Calculated properties

With r²SCAN+rVV10, we obtain for a substitutionally disordered alloy of CdTeS (25.7% S) (F-43m) an average Cd–Te nearest-neighbor distance of 2.81 Å and an average Cd–S nearest-neighbor distance of 2.57 Å.